We ran HSE06 hybrid DFT on tetragonal KICl<sub>4</sub> (space group P4/mcc, no. 124) and found that its computed band gap is 3.07 eV.

We ran HSE06@PBE on a 2D sheet of monoclinic CdGeI<sub>4</sub> (space group Pm, no. 6) (2 ML) and found that its surface electron affinity is 3.65 eV.

We ran r2SCAN meta-GGA on orthorhombic Mg<sub>3</sub>Ag<sub>2</sub>Sn<sub>3</sub> (space group Imm2, no. 44) and found that its share of sunlight that a flat surface absorbs is 31 %, its plasmonic quality −ε1/ε2 at 633 nm is 1.08, its reflectance at 633 nm is 59 %, its transmittance of daylight through a film 10 nm thick is 50 %, its contrast of the reflectance between polarisations at 633 nm is 18 points and its redness a* less yellowness b* is 46.

We ran r2SCAN meta-GGA on triclinic Ag<sub>3</sub>IrO<sub>4</sub> (space group P-1, no. 2) and found that its density is 8.78 g/cm³, its cohesive energy is 3.81 eV/atom and its states at Fermi level is 0.106 per eV per atom.

When orthorhombic NaTiON (space group Pmmn, no. 59) is calculated with r2SCAN meta-GGA, the formation energy is -2.08 eV/atom.

When Li2P2S6 (space group C2/m) is calculated with r²SCAN+D4, the density is 2.17 g/cm³ and the energy above competing phases is 16 meV/atom.

We ran DFT-LDA on rhombohedral ordered ZnS<sub>0.5</sub>Te<sub>0.5</sub> (space group R3m, no. 160) and found that its volume is 23.2 Å³/atom.

When t-ZrO<sub>2</sub> is calculated with GW (G₀W₀@LDA), the computed band gap is 5.75 eV. As measured, it has a band gap of 5.8 eV (tetragonal).